{"compound": "ZrRh6Zn5", "space_group": "Cmmm", "method": "r2SCAN meta-GGA", "minimum Rh–Zn interatomic distance [Å]": 2.57, "minimum Zr–Rh interatomic distance [Å]": 2.67}
{"compound": "C10H21NO3", "space_group": "P21", "method": "r2SCAN+rVV10", "mean C Bader volume [Å³]": 7.9, "mean H Bader volume [Å³]": 5.5, "mean O Bader volume [Å³]": 16.0, "mean N Bader volume [Å³]": 6.3}